- rhombohedral Cu12Li18P13 (space group R3), wavelength: 633, thickness: 10: DFT-r2SCAN CIELAB a* 58, yellowness (b*) 8, C* 58, solar absorptance of a flat surface 42 %, visible light transmittance of a film 10 nm thick 91 %, width of the hyperbolic energy window 0.00 eV